Computed values

Within DFT (r2SCAN), NaPd6Si4 (space group P-6m2) is found to have a worst-axis ρ0λ of 28.0 ×10⁻¹⁶ Ω m². Within hybrid DFT (HSE06), Ba2YMnO6 (space group Fm-3m) is found to have a calculated spin-resolved band gap (one channel) of 4.46 eV. Within r2SCAN+rVV10 with HSE06 band edges, cubic lead fluoride (110) on a trigonal silica (10-11) substrate, coincidence cell 2 is found to have a VBM of PbF2 relative to SiO2 of 0.832 eV and a CBM of PbF2 relative to SiO2 of -1.60 eV. Within DFT (r2SCAN), ScNiIrAl (space group F-43m) is found to have a density of states at the Fermi level of 0.59 per eV per atom. Within r2SCAN+rVV10, Mg18GeSe6S13 (space group R-3) is found to have a shear modulus of elasticity of 53 GPa and an elastic modulus of 130 GPa. K2Hg2PtCl8 (space group C2/m) was studied in r2SCAN+rVV10, where its Bader volume averaged over K sites equals 21.1 Å^3, its Bader volume averaged over Hg sites equals 22.0 Å^3, its Bader volume averaged over Pt sites equals 21.3 Å^3 and its Bader volume averaged over Cl sites equals 28.6 Å^3. Within r2SCAN+rVV10, the monoclinic Lu2WO6 (001)/rhombohedral BiAlO3 (11-20) interface is found to have a shortest interatomic distance across the interface of 1.87 Å. Within hybrid DFT (HSE06), Na2SrCdSb2 (space group P-4m2) is found to have a ρ of 4.138 g/cm³, a mean NN distance of 3.131 Å, a unit cell dimension a of 4.963 Å, a c lattice constant of 7.975 Å and a mean bond length between the Na site and its 9 nearest neighbours of 3.683 Å. YNiAlGa (space group Cmc21) was studied in DFT-PBEsol, where its aggregate shear-wave velocity VS equals 3.083 km/s and its θD from elastic constants equals 396.7 K. Ba4FeIr2O10 (space group Cmc21) was studied in r2SCAN+U, where its mean Bader charge on barium atoms equals 1.60 e, its mean Bader charge on iron atoms equals 1.81 e, its mean Bader charge on iridium atoms equals 1.75 e and its mean Bader charge on oxygen atoms equals -1.17 e. rhombohedral LaCuO2 (01-12) on a cubic germanium (100) substrate was studied in r2SCAN+rVV10 with HSE06 band edges, where its VBM of LaCuO2 relative to Ge equals -2.33 eV and its CBM of LaCuO2 relative to Ge equals 0.812 eV. Mn3Ni(10-10) (space group P63/mmc) (12.8 Å film) was studied in DFT-PBEsol, where its surface energy γ equals 3.07 J/m². Within r2SCAN with HSE06 band edges, O on the F site (OF) in silver monofluorophosphate (Ag2PO3F) (space group C2/c) (remark: further charges may be stable) is found to have a ZPL (e⁻ capture at q = 0) of 1.35 eV, a relaxation energy for electron capture in charge state 0 of 0.74 eV, an average phonon energy ⟨ħω⟩ for electron trapping at a defect of charge 0 of 53 meV, a classical electron capture barrier ΔEb (initial charge 0) of 0.13 eV, a photoluminescence peak energy for radiative recombination of a conduction-band electron with the defect in charge state 0 of 0.61 eV and an emission FWHM at 300 K for electron capture in charge state 0 of 0.53 eV. YAgSe2 (space group P-421m) was studied in HSE06 + spin-orbit coupling, where its thermoelectric power of the undoped crystal parallel to the c axis at 900 K equals -294 μV K⁻¹. Within r2SCAN with HSE06 band edges, a vacancy on the N sublattice (VN) in La(CN2)F (space group Cmcm) is found to have a zero-phonon transition energy for hole capture by the q = 0 defect of 3.31 eV, a relaxation energy for hole capture in charge state 0 of 0.98 eV, a mean phonon energy Eph for capture of a hole by the 0 charge state of 117 meV, a classical energy barrier for hole capture by multiphonon emission at charge 0 of 1.38 eV, a PL peak position for radiative hole capture by the 0 charge state of 2.33 eV and an emission bandwidth at 300 K for hole capture by a center of charge 0 of 0.81 eV. SnGe2O6 (space group P-31m) was studied in DFT (r2SCAN), where its ΔEf equals -1.86 eV atom⁻¹.